Q: What does DFT-r2SCAN give for the hafnium niobium tin boride HfNbSnB (space group No. 164)?
A: The magnitude of C_Q(Nb) is 5.52 MHz, the maximum niobium nuclear quadrupole resonance (NQR) frequency is 0.920 MHz, the V_zz(Sn) is -30.1 ×10²¹ V/m² and the asymmetry parameter η of the Sn EFG tensor is 0.00.